According to r2SCAN+rVV10, WMoSe4 in P-6m2, #187 has a mean phonon frequency (W) of 168 cm-1, a mean phonon frequency (Mo) of 234 cm-1 and a mean phonon frequency (Se) of 196 cm-1.
According to r²SCAN, Co2PdPt3 in P4/mmm, #123 has a volume of 14 Å³ per atom.
At the r²SCAN level, Sr3Ca4Ag4 in Immm, #71 shows a mean Bader charge (Sr) of 1.25 e, a mean Bader charge (Ca) of 1.16 e and a mean Bader charge (Ag) of -2.10 e.
According to vdW-DF-cx, cubic Laves phase HoPt2 has a formation energy of -1.1 eV per atom.
At the PET-OMat-S (machine-learned potential) level, TaRuNiSi3 in R3m, #160 shows an elastic constant C44 of 57.59 GPa, a Poisson's ratio (Hill average) of 0.356, a longitudinal speed of sound in a polycrystal of 5.627 km/s, a transverse speed of sound in a polycrystal of 2.664 km/s and an elastic Debye temperature of 359.5 K.
At the r2SCAN+rVV10 level, Sr2Zn2Bi3 in Cmcm shows an electrons per atom (filled shells, Zn 3d) of 10, a band centre from the Fermi level (filled shells, Zn 3d) of -7.85 eV, an electrons per atom (filled shells, Bi 6s) of 1.9, a band centre from the Fermi level (filled shells, Bi 6s) of -11.16 eV, an electrons per atom (filled shells, Bi 6p) of 4.3 and a band centre from the Fermi level (filled shells, Bi 6p) of -2.58 eV.
At the r²SCAN level, Ru2MnGe in P4/mmm, #123 shows a field gradient Vzz (Ru) of 2.42 ×10²¹ V/m², a field gradient's asymmetry (Ru) of 0.43, a quadrupole coupling size (Ru) of 26.9 MHz, a highest NQR line (Ru) of 7.81 MHz, a field gradient Vzz (Mn) of -2.65 ×10²¹ V/m² and a field gradient's asymmetry (Mn) of 0.00.
At the HSE06 level, Ca2Mn3AgGe4 in C222 shows a magnetic moment of 1.3 μB per atom.
At the r2SCAN+U level, CaLaCuFeO6 in Pc shows a mean Bader charge (Ca) of 1.62 e, a mean Bader charge (La) of 2.18 e, a mean Bader charge (Cu) of 1.34 e, a mean Bader charge (Fe) of 1.95 e and a mean Bader charge (O) of -1.18 e.
According to HSE06, double perovskite Y2CoMnO6 has a calculated least direct gap of 3.04 eV.
At the HSE06 level, Pt migration by the interstitial mechanism in BAs in F-43m (zinc-blende, charge 0) shows a migration barrier (in all three dimensions) of 1.13 eV.
At the r2SCAN+rVV10 level, Re4As6Se3 in R3m, #160 shows a bulk modulus of 112 GPa.
At the r2SCAN+U+rVV10 level, KScCrBr6 in C2/c, #15 shows a Curie temperature of 1.6 K, a mean field temperature of 3.5 K, a Curie Weiss temperature of 3.5 K, a magnon bandwidth of 1.2 meV, a spin wave stiffness of 0.97 meV Å² and an exchange stiffness of 0.01 pJ/m.
According to r²SCAN, Sr2RhO4 (001) in I4/mmm, #139 (top layer O, then Sr) has an outer atoms move out from slab middle (O) of 0.00 Å.
According to PBEsol, TiFeCoSi in F-43m, #216 has a formation energy of -0.7 eV per atom.
According to HSEsol, Cd2ZnAlSi2As5Se in P1, #1 has a calculated band gap of 2.0 eV.
At the r2SCAN+rVV10 level, Ba4NiRhZn2 in P-6m2, #187 shows an electrons per atom (filled shells, Ba 5p) of 6.0, a band centre from the Fermi level (filled shells, Ba 5p) of -14.13 eV, an electrons per atom (filled shells, Ni 3d) of 9.2, a band centre from the Fermi level (filled shells, Ni 3d) of -1.36 eV, an electrons per atom (filled shells, Rh 4d) of 9.0 and a band centre from the Fermi level (filled shells, Rh 4d) of -1.92 eV.
According to r2SCAN+rVV10, Tl2GaBr3 in Immm, #71 has a distance to the next valence band of 0.79 eV.
According to HSE06, ZnCoF4 in C2/c, #15 has a calculated least direct gap of 4.97 eV.
According to mBEEF, MgCo2Pb in P4/mmm (on the lattice of MgCo2Sn) has a density of states within about 0.2 eV of the Fermi level of 0.555 states/eV per atom, a mean Fermi velocity of 4.505 10⁵ m/s, a spin polarisation near the Fermi level of -8.28 % and a largest spin moment on one atom of 0.773 μB.
At the r²SCAN level, Ta6SnSb in Pm-3, #200 shows a field gradient Vzz (Ta) of -7.21 ×10²¹ V/m², a field gradient's asymmetry (Ta) of 0.93, a quadrupole coupling size (Ta) of 552 MHz, a highest NQR line (Ta) of 107 MHz, a field gradient Vzz (Sn) of 0.00 ×10²¹ V/m² and a field gradient Vzz (Sb) of 0.00 ×10²¹ V/m².
According to r²SCAN, ABW-type LiZnAsO4·H2O has an energy above hull of 15 meV/atom, a cohesive energy of 4.02 eV/atom and a density of 3.29 g/cm³.
At the r²SCAN level, Nb4CoNi in I422 shows a mean phonon frequency (Nb) of 159 cm-1, a mean phonon frequency (Co) of 204 cm-1 and a mean phonon frequency (Ni) of 222 cm-1.
According to r²SCAN, Na2Zn(OH)4 in P21/c, #14 has a percent change of axes for 1 percent of volume (a) of 0.35, a percent change of axes for 1 percent of volume (b) of 0.38 and a percent change of axes for 1 percent of volume (c) of 0.34.
According to r²SCAN, CdCoIO6 in P312, #149 has a quadrupole coupling size (O) of 8.01 MHz and a highest NQR line (O) of 2.14 MHz.
According to r²SCAN, Ba4RhP in C2/m has a shortest distance from P to its first shell of neighbours of 3.140 Å and a longest distance from P to its first shell of neighbours of 3.150 Å.
According to r2SCAN+SOC, iodine replacing selenium in La4PtSeS2 in P2/m, #10 (1-in-4 replacement) has a density of states within about 0.4 eV of the Fermi level of 0.637 states/eV per atom.
At the r²SCAN level, Li6PO5Br in F-43m shows a formation energy of -2.4 eV per atom.
According to r²SCAN, Ge has a band gap's slope at 300 K (by thermal expansion) of -0.17 meV/K, a band gap's zero point shift (by thermal expansion) of -38 meV and a band gap's shift at 300 K (by thermal expansion) of -65 meV.
According to r2SCAN+SOC, holes in Mg5Si2O8F2 in P21/c, #14 has a highest power factor over relaxation time (300 K) of 9.1 ×10¹⁰ W/(m K² s), a highest power factor over relaxation time (600 K) of 12 ×10¹⁰ W/(m K² s) and a highest power factor over relaxation time (900 K) of 13 ×10¹⁰ W/(m K² s).
According to r2SCAN+rVV10, In0.14Ag0.09As0.05Se0.72 glass (remark: a learned potential made the glass; this method failed its lab check; its conductivities tend to be low) has a Allen-Feldman thermal conductivity (600 K) of 0.168 W/(m K).
According to r2SCAN+rVV10, amorphous C56Si44 at 2.537 g/cm³ (remark: a learned potential made the glass; the glass is under strong stress) has a Cahill-Pohl minimum thermal conductivity at 300 K of 1.5 W/(m K), a Cahill-Pohl minimum thermal conductivity at high temperature of 2.3 W/(m K), a longitudinal speed of sound of 9.92 km/s and a transverse speed of sound of 6.32 km/s.